RhAs₄ (space group P2₁/c) by r2SCAN → intensity reflection coefficient at 450 nm 47 %, intensity reflection coefficient at 550 nm 44 %, intensity reflection coefficient at 633 nm 42 %, intensity reflection coefficient at 650 nm 42 %
ScNi₇ (space group Fm3̄m) by r2SCAN → intensity reflection coefficient at 450 nm 48 %, intensity reflection coefficient at 550 nm 62 %, intensity reflection coefficient at 633 nm 65 %, intensity reflection coefficient at 650 nm 65 %
Y3Rh2PtZn3 (space group P-62m) by r2SCAN → intensity reflection coefficient at 450 nm 54 %, intensity reflection coefficient at 550 nm 56 %, intensity reflection coefficient at 633 nm 57 %, intensity reflection coefficient at 650 nm 57 %
Sr₂Cu₃ZnSn₄ (space group P4̄m2) by r2SCAN → intensity reflection coefficient at 450 nm 47 %, intensity reflection coefficient at 550 nm 41 %, intensity reflection coefficient at 633 nm 45 %, intensity reflection coefficient at 650 nm 47 %